| Compound | Symmetry | Case | Method | Average surface energy [J/m^2] | Tensile surface stress averaged over both faces and all in-plane directions [N/m] |
|---|---|---|---|---|---|
| LaAu3Ge(10-1) surface | Cm, monoclinic | terminated by Au over 2 Au and, on the other side, terminated by Ge over La | r2SCAN meta-GGA | 0.79 | 1.0 |